DFT results

[DFT (r2SCAN)] monoclinic Sc-Rh-Au compound Sc₈RhAu₂ (space group C2/m, monoclinic): magnetisation μ0M = 0.047 T, DOS spin polarization at EF = 64 %